Q: What does r2SCAN, with faces that a learned potential relaxed and DFT didn't give for Ca2AgCd3As4 (P-3m1)?
A: The formation energy of a 5 nm particle, from slabs that a learned potential relaxed and DFT didn't is -0.519 eV per atom.